{"compound": "BaMnRhO6", "space_group": "P312", "method": "r²SCAN", "O 2p PDOS per atom integrated over occupied states": 4.9, "DOS-weighted average of E − E_VBM over occupied O 2p states [eV]": -2.99}
{"compound": "glassy B0.57Mg0.19Al0.18Si0.06O1.44", "method": "r²SCAN+rVV10", "remark": "a learned potential made the glass", "density (d) [g/cm3]": 2.373, "elastic modulus [GPa]": 61.632, "cation coordination number (mean)": 3.748, "mean bond distance [angstrom]": 1.651, "formation energy [eV atom⁻¹]": -2.757}
{"compound": "CdCsKO2", "space_group": "C2/m, #12", "method": "HSE06", "theoretical min. direct gap [eV]": 2.579}
{"compound": "Hf2In3Mg", "space_group": "P2/m, #10", "method": "HSE06", "theoretical band gap [eV]": 0.00}
{"compound": "CuMnRbTe2", "space_group": "I-4m2, #119", "system": "at 300 K", "method": "r²SCAN+rVV10", "median mean free path of heat-carrying phonons [nm]": 14, "v_median of heat-carrying phonons [km s⁻¹]": 1.5, "thermal-conductivity-weighted median phonon lifetime [ps]": 8.6}
{"compound": "MnTi", "space_group": "P4/nmm, #129", "method": "PBEsol+SOC", "electronic DOS in a window of about ±0.2 eV centered on the Fermi energy [states/eV per atom]": 1.315}
{"compound": "Cu2O4Sr", "space_group": "I41/a, #88", "system": "erbium at the strontium position (ErSr)", "method": "HSE06", "remark": "further charges may be stable; 4f levels left out", "(1+/0) charge transition level above the VBM [eV]": 1.65, "(1+/0) charge transition level below the CBM [eV]": 0.66}
{"compound": "CaF6FeTl2", "space_group": "I4/mmm, #139", "method": "HSE06", "theoretical band gap [eV]": 2.45}